First-principles data

PtAgW2 (space group Pmm2); revPBE; DOS near EF (about ±0.2 eV) 0.521 states/eV per atom; average band velocity magnitude at EF 4.082 10⁵ m/s
YGe (space group Pnma); GGA-PBE; E_f -0.90 eV atom⁻¹
GaIn2ScO6 (space group P-6m2); GGA-PBE; cell parameter a 3.428 Å; cell length c 12.42 Å; ρ 5.787 g/cm³; average nearest-neighbor distance ⟨dNN⟩ 2.059 Å; shortest interatomic distance d_min 1.972 Å
NbTiZrAs (space group I-4); r²SCAN; ρ 7.01 g/cm³; signed distance to the hull of all other phases (positive above) 140 meV/atom; E_coh 5.59 eV atom⁻¹; DOS at the Fermi level 0.87 per eV per atom
Cs2Te (space group Fm-3m); r²SCAN; ρ 3.63 g/cm³; signed distance to the hull of all other phases (positive above) -167 meV/atom; E_coh 2.45 eV atom⁻¹; vs experiment: Cs2Te (Pnma): density 4.3 g/cm³ (pycnometric)
ordered Ba1.5Sr0.5NdZn6 (space group Imm2); r²SCAN; ρ 5.85 g/cm³; DOS at the Fermi level 0.733 per eV per atom
SnBi2Se4 (space group R-3m); r²SCAN+rVV10; atomic volume 28.4 Å^3/atom
C (space group R-3m), sheet, 2-layer slab; LDA; cleavage energy Ecl 0.17 J/m^2
ordered LiGaTe0.5Se1.5 (space group Fmm2); GGA-PBEsol; E_f -0.78 eV atom⁻¹
SnInBr3 (space group Cmcm); r²SCAN+rVV10; atomic volume 32.7 Å^3/atom
MnK2Cl3 (space group C2/m); r²SCAN+U+rVV10; magnetic moment 0.00 μB/atom
ordered Hg0.75Zn0.25Cl (space group P-1), anion: Cl; r²SCAN+D4; hydrolysis reaction energy ΔE for HCl generation 0.23 eV per H₂O